DFT results

MoCr22C6 [Fm-3m] was studied in r2SCAN meta-GGA, where its mean Bader charge (Mo) equals 0.03 e, its mean Bader charge (Cr) equals 0.46 e and its mean Bader charge (C) equals -1.71 e.

Within r2SCAN+rVV10, CsCdAsBr6 [P312] is found to have a mean Bader charge (Cs) of 0.87 e, a mean Bader charge (Cd) of 1.10 e, a mean Bader charge (As) of 1.08 e and a mean Bader charge (Br) of -0.51 e.

CaMg2PtAl3Ge2 [Amm2] was studied in r2SCAN meta-GGA, where its mean Bader charge (Ca) equals 1.31 e, its mean Bader charge (Mg) equals 1.61 e, its mean Bader charge (Pt) equals -4.15 e, its mean Bader charge (Al) equals 1.52 e and its mean Bader charge (Ge) equals -2.47 e.

LaTiGe3 [P63/mmc] was studied in r2SCAN meta-GGA, where its mean Bader charge (La) equals 1.53 e, its mean Bader charge (Ti) equals 1.21 e and its mean Bader charge (Ge) equals -0.91 e.

Within r2SCAN meta-GGA, MnPt12Zn3 [P4/mmm] is found to have a mean Bader charge (Mn) of 1.13 e, a mean Bader charge (Pt) of -0.30 e and a mean Bader charge (Zn) of 0.81 e.

Within r2SCAN meta-GGA, La2Pd5Cu5 [Pmmm] is found to have a mean Bader charge (La) of 1.63 e, a mean Bader charge (Pd) of -0.58 e and a mean Bader charge (Cu) of -0.08 e.

Within r2SCAN meta-GGA, Y2AuAl2 [P4/mbm] is found to have a mean Bader charge (Y) of 1.48 e, a mean Bader charge (Au) of -2.57 e and a mean Bader charge (Al) of -0.19 e.

Ba2Mg12Sn7 [P-3] was studied in r2SCAN meta-GGA, where its mean Bader charge (Ba) equals 1.25 e, its mean Bader charge (Mg) equals 1.47 e and its mean Bader charge (Sn) equals -2.88 e.

Within r2SCAN meta-GGA, YZn [Cmcm] is found to have a mean Bader charge (Y) of 1.45 e and a mean Bader charge (Zn) of -1.45 e.

Sc4Ir3Zn [R-3m] was studied in r2SCAN meta-GGA, where its mean Bader charge (Sc) equals 1.60 e, its mean Bader charge (Ir) equals -1.95 e and its mean Bader charge (Zn) equals -0.53 e.

La6In2NF [Fm-3m] was studied in r2SCAN+rVV10, where its mean Bader charge (La) equals 1.06 e, its mean Bader charge (In) equals -1.80 e, its mean Bader charge (N) equals -1.86 e and its mean Bader charge (F) equals -0.91 e.

La2Mg4RhPd [Amm2] was studied in r2SCAN meta-GGA, where its mean Bader charge (La) equals 1.16 e, its mean Bader charge (Mg) equals 0.98 e, its mean Bader charge (Rh) equals -3.29 e and its mean Bader charge (Pd) equals -2.94 e.